Computed values

Compound; Space group; Method; Result
Zr3Pd; Cmcm; DFT (r2SCAN); "interband ε2 (0.5 eV) 71; interband ε2 (0.75 eV) 58; interband ε2 (1 eV) 49; interband ε2 (1.25 eV) 45; interband ε2 (1.5 eV) 36; interband ε2 (2 eV) 26"
Dy6Ni2Sn; Immm; DFT (r2SCAN); "interband ε2 (0.5 eV) 72; interband ε2 (0.75 eV) 50; interband ε2 (1 eV) 35; interband ε2 (1.25 eV) 26; interband ε2 (1.5 eV) 24; interband ε2 (2 eV) 17"
Ir2Pt; I4/mmm; DFT (r2SCAN); "interband ε2 (0.5 eV) 149; interband ε2 (0.75 eV) 108; interband ε2 (1 eV) 89; interband ε2 (1.25 eV) 59; interband ε2 (1.5 eV) 46; interband ε2 (2 eV) 29"
MgPtGa; P63/mmc; DFT (r2SCAN); "interband ε2 (3 eV) 9.0; interband ε2 (5 eV) 5.0"
Ca2Rh3AuSn4; P-4m2; DFT (r2SCAN); "interband ε2 (0.5 eV) 88; interband ε2 (0.75 eV) 52; interband ε2 (1 eV) 31; interband ε2 (1.25 eV) 20; interband ε2 (1.5 eV) 13; interband ε2 (2 eV) 9.7"
Ti3Rh4Cu; R-3m; DFT (r2SCAN); "interband ε2 (3 eV) 29; interband ε2 (5 eV) 11"
HfCu4Ag; F-43m; DFT (r2SCAN); "interband ε2 (3 eV) 12; interband ε2 (5 eV) 7.0"
BaNiCuSi; P-6m2; DFT (r2SCAN); "interband ε2 (0.5 eV) 27; interband ε2 (0.75 eV) 22; interband ε2 (1 eV) 19; interband ε2 (1.25 eV) 16; interband ε2 (1.5 eV) 12; interband ε2 (2 eV) 9.3"
CaY2Ag; P4mm; DFT (r2SCAN); "interband ε2 (3 eV) 7.0; interband ε2 (5 eV) 3.6"
La2Zn2Ga; C2/m; DFT (r2SCAN); "interband ε2 (0.5 eV) 69; interband ε2 (0.75 eV) 55; interband ε2 (1 eV) 36; interband ε2 (1.25 eV) 29; interband ε2 (1.5 eV) 26; interband ε2 (2 eV) 23"
Ba3Al2SnGe; Imm2; DFT (r2SCAN); "interband ε2 (0.5 eV) 4.9; interband ε2 (0.75 eV) 8.4; interband ε2 (1 eV) 10; interband ε2 (1.25 eV) 11; interband ε2 (1.5 eV) 12; interband ε2 (2 eV) 13"
Ag3Mg2SnS6; C2/m; DFT (r2SCAN); "interband ε2 (0.5 eV) 7.8; interband ε2 (0.75 eV) 4.0; interband ε2 (1 eV) 1.8; interband ε2 (1.25 eV) 1.3; interband ε2 (1.5 eV) 1.4; interband ε2 (2 eV) 2.2"